Calculated properties

Task: estimate the r²SCAN, with independent particles result for T′-phase CuSm2O4 (gap: own).
Answer: thickness for an optical density of 3 at 193 nm 122 nm, film's refractive index n at 193 nm 2.57 and film's extinction coefficient k at 193 nm 0.84